Simulation summary

Task: estimate the r²SCAN result for Ti7Fe17Si8 (Fm-3m).
Answer: density 7.01 g/cm³, energy above competing phases 27 meV/atom, cohesive energy 5.13 eV/atom and states at Fermi level 0.26 per eV per atom